First-principles data

When Li2BO2F in Pmc2_1 is calculated with HSE06, the net magnetic moment is 0.00 μB/formula unit.

When CaZrCo2 in P4/mmm is calculated with r2SCAN (remark: another spin order may be lower), the magnetic moment per formula unit is 1.08 μB.

We ran r²SCAN+rVV10 on CrIr2O7 in P4/nmm (remark: the magnetic order is undecided) and found that its net magnetic moment is 0.00 μB per formula unit.

When Nb3TiC3 in Pm-3m is calculated with r2SCAN, the net moment is 0.00 μB/formula unit.

When rock salt LaSe is calculated with r2SCAN, the total spin moment is 0.00 μB/formula unit.

When Co4ErB4 in P4_2/nmc is calculated with PBE (remark: 4f moments left out), the total magnetic moment is 0.00 μB per formula unit.

When pyrite-type MnS2 is calculated with optB86b-vdW, the net moment is 1.00 μB/formula unit.

We ran r2SCAN on C14 Mn2Zr in P6_3/mmc (remark: other calculations of this phase find no net moment) and found that its magnetic moment per formula unit is 2.06 μB.